Computed values

We ran r²SCAN on ZnPb4Se4Te [I4mm] and found that its volume of the conventional unit cell is 585.7 Å³ and its number of formula units Z is 2.
When Li3Ni4F18 [P1] is calculated with r2SCAN+U, the unit-cell volume (Z = 1) is 257.5 Å³.
We ran r²SCAN on cubic Ba3As4O12 [Im-3m] and found that its cell volume V is 475.8 Å³ and its number of atoms in the cell is 38.
When tetragonal Pb2HfSnO6 [I4mm] is calculated with GGA-PBEsol, the conventional cell volume (20 atoms) is 277.0 Å³.
We ran r²SCAN on tetragonal Ce3SiN4 [I4/mcm] and found that its volume of the unit cell (Z = 4) is 476.8 Å³ and its volume per atom is 14.90 Å³.
We ran r2SCAN+rVV10 on Ba2LaZnSe5 [Cmc21] and found that its volume of the conventional unit cell (36 atoms) is 1072 Å³ and its volume per atom is 29.77 Å³.
When Bi5HfO7(NO3)4F [P1] is calculated with optB86b-vdW, the unit cell volume (30 atoms) is 381.3 Å³.
When W2MoO6 [P3m1] is calculated with r2SCAN+rVV10, the cell volume V is 101.2 Å³, the number of formula units Z is 1 and the volume per atom is 11.24 Å³.
We ran r²SCAN on tetragonal NiTiN [P4/nmm] and found that its cell volume is 60.66 Å³ and its number of atoms in the cell is 6.
When orthorhombic Mn2Co3Ge [Cmmm] is calculated with SevenNet-l3i5 (machine-learned potential), the unit cell volume is 279.7 Å³, the number of formula units Z is 4 and the volume per atom is 11.65 Å³.
When A15 Nb3Ge [Pm-3n] is calculated with r²SCAN, the volume of the unit cell (Z = 2) is 136.2 Å³.
We ran rVV10 on triclinic C5H8BrIN2OTe [P-1] and found that its unit cell volume is 523.8 Å³, its number of atoms in the cell is 38 and its volume per atom is 13.78 Å³.